Computed values

Crystal & Space group & Method & Temperature derivative of thermal pressure in the a direction at 300 K [MPa/K] & Thermal pressure slope ∂P$_{th}$/∂T along b at 300 K [MPa/K] & Thermal pressure slope ∂P$_{th}$/∂T along c at 300 K [MPa/K] \\
\hline
rhombohedral Y$_6$WO$_{12}$ & R$\bar{3}$, No. 148 & r²SCAN & 3.8 & 3.8 & 3.5 \\